compound & space group & system & method & result \\
\hline
cubic ZrV$_4$Mo & F$\bar{4}$3m & - & r2SCAN & shear modulus 23.7 GPa; Young modulus 68.2 GPa; lateral contraction ratio ν 0.44; mass density 7.10 g/cm^3; bulk modulus (K) 183 GPa; universal anisotropic index 0.45 \\
orthorhombic CaScNi$_2$Si$_4$ & Amm2 & - & r2SCAN & shear modulus 62.7 GPa; Young modulus 160 GPa; lateral contraction ratio ν 0.27; mass density 4.17 g/cm^3; bulk modulus (K) 116 GPa; universal anisotropic index 0.34 \\
MgGa5 & P-62m & - & r2SCAN & Im ε$_{inter}$ at ħω = 0.5 eV 109; Im ε$_{inter}$ at ħω = 0.75 eV 151; Im ε$_{inter}$ at ħω = 1 eV 118; Im ε$_{inter}$ at ħω = 1.25 eV 59; Im ε$_{inter}$ at ħω = 1.5 eV 33; Im ε$_{inter}$ at ħω = 2 eV 14 \\
triclinic C$_8$H$_{14}$O$_4$ & P1 & +1% isotropic strain within the (010) plane & HSE06+BSE & binding energy of the lowest Q = 0 exciton 4.101 eV; energy of the lowest optically active exciton 5.880 eV; RI at 589 nm (incl. excitons) 1.645 \\
cubic Fe$_{13}$Ge$_3$ & Pm$\bar{3}$m & - & r2SCAN & elastic constant C$_{11}$ 152 GPa; elastic constant C$_{12}$ 151 GPa; elastic constant C$_{44}$ 102 GPa \\
monoclinic iron disilicide & C2/m & - & r2SCAN & total magnetic moment per atom 0.03 Bohr magnetons per atom \\
hexagonal Y$_3$AlVS$_7$ & P6$_3$ & absolute temperature 600 K & r2SCAN & median mean free path (MFP) of heat-conducting phonons 16 nm; median speed of heat-carrying phonons 2.8 km s⁻¹; median lifetime of heat-carrying phonons 4.7 ps \\
Ba4CuAgIn2O8 & I4/mmm & - & BLYP & D(E) averaged from about 0.4 eV below to about 0.4 eV above E$_F$ 0.340 states/eV per atom \\